Calculated properties

[r2SCAN+rVV10] Br6 Mg1 Na1 Np1 [P-31c, no. 163]: energy above hull = 55 meV/atom, cohesive energy = 3.64 eV/atom, density = 4.57 g/cm³, formation energy with spin-orbit coupling = -1.753 eV/atom